PBE+D3(BJ) run on HfSnS4 (#164) finished: unit cell volume (Z = 1) = 132.8 Å³
r2SCAN+rVV10 run on Ba2CaPd3Bi4 (#115) finished: unit cell volume (10 atoms) = 282.2 Å³, volume per atom = 28.22 Å³